We ran r²SCAN+rVV10 and r²SCAN on Bi4Au3Y3 (space group I-43d, #220) and found that its stiffness coefficient c11 is 130 GPa, its stiffness coefficient c12 is 56.4 GPa and its stiffness coefficient c44 is 40.7 GPa.

We ran DFT (r2SCAN) on In2Au3Pd2 (space group C2/m, #12) and found that its stiffness coefficient c44 is 36.7 GPa, its stiffness coefficient c55 is 29.3 GPa, its stiffness coefficient c66 is 45.9 GPa, its stiffness coefficient c15 is -16.4 GPa, its stiffness coefficient c25 is 3.7 GPa and its stiffness coefficient c35 is 5.4 GPa.

We ran DFT (r2SCAN) on Cu7Ni5Ca (space group Imm2, #44) and found that its stiffness coefficient c11 is 254 GPa, its stiffness coefficient c12 is 99.9 GPa, its stiffness coefficient c13 is 95.0 GPa, its stiffness coefficient c22 is 266 GPa, its stiffness coefficient c23 is 65.7 GPa and its stiffness coefficient c33 is 265 GPa.

We ran r²SCAN+U and HSE06 on BiMg2FeO6 (space group R3) and found that its stiffness coefficient c15 is -6.6 GPa.

When MnSr2N3 (space group Cmce, #64) is calculated with DFT (r2SCAN), the stiffness coefficient c44 is 42.4 GPa, the stiffness coefficient c55 is 51.0 GPa and the stiffness coefficient c66 is 28.2 GPa.

When Ni2NbB2 (space group I4/mmm, #139) is calculated with DFT (r2SCAN), the stiffness coefficient c11 is 461 GPa, the stiffness coefficient c12 is 211 GPa, the stiffness coefficient c13 is 172 GPa, the stiffness coefficient c33 is 524 GPa, the stiffness coefficient c44 is 189 GPa and the stiffness coefficient c66 is 229 GPa.

We ran r²SCAN+rVV10 on WNb2Te6 (space group C2/m, #12) and found that its stiffness coefficient c11 is 50.9 GPa, its stiffness coefficient c12 is 14.9 GPa, its stiffness coefficient c13 is 38.0 GPa, its stiffness coefficient c22 is 117 GPa, its stiffness coefficient c23 is 23.9 GPa and its stiffness coefficient c33 is 69.8 GPa.

We ran DFT (r2SCAN) on InTiZr6 (space group P4/mmm, #123) and found that its stiffness coefficient c11 is 123 GPa, its stiffness coefficient c12 is 86.6 GPa, its stiffness coefficient c13 is 79.0 GPa, its stiffness coefficient c33 is 129 GPa, its stiffness coefficient c44 is 55.1 GPa and its stiffness coefficient c66 is 65.0 GPa.